{"compound": "AuCu4PO4", "space_group": "P-1, no. 2", "method": "r2SCAN+rVV10", "unit-cell volume [Å³]": 251.2, "number of formula units Z": 2}
{"compound": "SnIrTiLi", "space_group": "F-43m, no. 216", "method": "DFT-LDA", "unit-cell volume (16 atoms) [Å³]": 237.9}
{"compound": "Cr3S2", "space_group": "I4/mmm", "method": "BEEF-vdW", "unit cell volume (Z = 2) [Å³]": 143.6}
{"compound": "ordered Cd0.2Hg0.8S0.8Te0.1Se0.1", "space_group": "Pm, no. 6", "method": "GGA-PBEsol", "unit cell volume (20 atoms) [Å³]": 530.8}
{"compound": "Fe2V5Nb", "space_group": "I4/mmm, no. 139", "method": "GGA-PBEsol", "conventional cell volume [Å³]": 201.4, "number of formula units Z": 2, "volume per atom [Å³]": 12.59}
{"compound": "Ge3Sn", "space_group": "C2/m, no. 12", "method": "MACE-MPA-0 (machine-learned potential)", "unit cell volume [Å³]": 421.9, "number of formula units Z": 4, "volume per atom [Å³]": 26.37}
{"compound": "cadmium dichloride", "space_group": "R-3m, no. 166", "method": "DFT-LDA", "unit-cell volume (hexagonal axes, Z = 3) [Å³]": 210.9}
{"compound": "strontium gallate", "space_group": "P2_1/m, no. 11", "method": "r²SCAN", "cell volume [Å³]": 176.5, "number of atoms in the cell": 14, "volume per atom [Å³]": 12.61}